formula & symmetry & theory & remark & result \\
\hline
tetragonal Cu$_6$TaVTe$_8$ & P-4m2, no. 115 & r2SCAN+rVV10 and r2SCAN & signs depend on the cell's orientation & piezoelectric strain coefficient (d15) -4.7 pC/N; piezoelectric strain coefficient (d31) -2.3 pC/N \\
orthorhombic calcium peroxide (CaO$_2$) & Pna2$_1$, no. 33 & r²SCAN & signs depend on the cell's orientation & piezoelectric strain coefficient (d15) -0.4 pC/N; piezoelectric strain coefficient (d24) -2.6 pC/N; piezoelectric strain coefficient (d31) 0.6 pC/N; piezoelectric strain coefficient (d32) 0.7 pC/N; piezoelectric strain coefficient (d33) -2.5 pC/N \\
orthorhombic CsNa$_3$P$_4$O$_{12}$·4H$_2$O & Imm2, no. 44 & r²SCAN & signs depend on the cell's orientation & piezoelectric strain coefficient (d15) -9.4 pC/N; piezoelectric strain coefficient (d24) -6.8 pC/N; piezoelectric strain coefficient (d31) -2.0 pC/N; piezoelectric strain coefficient (d32) 1.4 pC/N; piezoelectric strain coefficient (d33) -5.1 pC/N \\